monoclinic Fe3GaO6 [C2/c, No. 15] | HSE06 hybrid DFT | volume of the unit cell (Z = 8): 861.6 Å³ | volume per atom: 10.77 Å³
tetragonal TaO(AsO4) [P41212, No. 92] | r2SCAN meta-GGA | volume of the unit cell (Z = 4): 436.8 Å³
trigonal Hf2Se3Te [P3m1, No. 156] | r2SCAN+D3(BJ) | volume of the unit cell: 159.1 Å³ | number of atoms in the cell: 6
tetragonal PrAu2Al2 [P4/nmm, No. 129] | PET-OMat-S (machine-learned potential) | volume of the unit cell: 207.0 Å³ | number of atoms in the cell: 10
tetragonal Ba2Sb [I4/mmm, No. 139] | r2SCAN+rVV10 | volume of the unit cell: 511.1 Å³ | number of formula units Z: 4 | volume per atom: 42.59 Å³
Zr2MoRu5B2 [P4/mbm] | r2SCAN meta-GGA | volume of the unit cell (20 atoms): 272.0 Å³ | volume per atom: 13.60 Å³
tetragonal Mo2P [I4/mcm, No. 140] | rev-vdW-DF2 | volume of the unit cell (Z = 4): 169.2 Å³
t-BaSnF4 | PET-OMat-S+D3(BJ) (machine-learned potential) | volume of the unit cell: 209.5 Å³ | number of formula units Z: 2
orthorhombic LaYFe2Si4 [Amm2, No. 38] | r2SCAN meta-GGA | volume of the unit cell (Z = 2): 282.1 Å³ | volume per atom: 17.63 Å³
NaLi5Ga8Sb2Te12 [P1] | r2SCAN meta-GGA | volume of the unit cell: 848.4 Å³ | number of formula units Z: 1 | volume per atom: 30.30 Å³
orthorhombic PtPdNiSi6 [Imm2, No. 44] | DFT (PBEsol) | volume of the unit cell: 269.1 Å³ | number of atoms in the cell: 18
HfS3 [P21/m] | r2SCAN+rVV10 | volume of the unit cell: 163.5 Å³ | number of formula units Z: 2
monoclinic Cs3CoFe3O8 [Cc, No. 9] | HSE06 hybrid DFT | volume of the unit cell (Z = 4): 1157 Å³
orthorhombic Co3NiV2Si6 [Fmm2, No. 42] | r2SCAN meta-GGA | volume of the unit cell (Z = 4): 620.2 Å³
VRh2Sn [I4/mmm] | DFT (PBEsol) | volume of the unit cell: 118.4 Å³ | number of formula units Z: 2 | volume per atom: 14.80 Å³
CoPtNi3Al3 [P4mm] | MACE-MPA-0 (machine-learned potential) | volume of the unit cell: 97.72 Å³ | number of atoms in the cell: 8 | volume per atom: 12.22 Å³
triclinic Cu4Zn2Si2TeSe7 [P1, No. 1] | HSE06 hybrid DFT | volume of the unit cell: 354.8 Å³ | number of formula units Z: 1
monoclinic ZnHg2S2Se [C2, No. 5] | DFT (PBEsol) | volume of the unit cell (12 atoms): 266.9 Å³
monoclinic Hf3ZrGe4 [Cm, No. 8] | DFT (PBEsol) | volume of the unit cell (16 atoms): 286.3 Å³ | volume per atom: 17.90 Å³
tetragonal RhPt2Zn3 [P4/mmm, No. 123] | BEEF-vdW | volume of the unit cell (Z = 1): 87.26 Å³ | volume per atom: 14.54 Å³
SnCu2 [I4/mmm] | PET-MAD-S 1.6 (machine-learned potential) | volume of the unit cell (Z = 2): 93.62 Å³ | volume per atom: 15.60 Å³
orthorhombic CaHSI [Ima2, No. 46] | r2SCAN+rVV10 | volume of the unit cell (Z = 4): 444.0 Å³ | volume per atom: 27.75 Å³
HfTaO4 [P21/c] | DFT-LDA | volume of the unit cell: 140.8 Å³ | number of formula units Z: 2
hexagonal Zr3Al3C5 [P63/mmc, No. 194] | PET-OMAD-S (machine-learned potential) | volume of the unit cell: 264.3 Å³ | number of atoms in the cell: 22 | volume per atom: 12.01 Å³